Simulation summary

Within HSE06, monoclinic BaMoO$_3$(SeO$_3$) (space group P2$_1$/c, No. 14) is found to have a calculated min. direct gap of 4.55 eV and a calculated SOC-corrected band gap of 4.41 eV.

C18H20N2NiO4 (space group P-1) was studied in r²SCAN+rVV10, where its calculated min. direct gap equals 1.81 eV.

Within HSE06, monoclinic C$_{16}$H$_{22}$N$_8$O (space group C2, No. 5) is found to have a calculated min. direct gap of 4.16 eV and a calculated SOC-corrected band gap of 4.08 eV.

Within HSE06, orthorhombic CaMgGeO$_4$ (space group Pnma, No. 62) is found to have a calculated min. direct gap of 5.60 eV.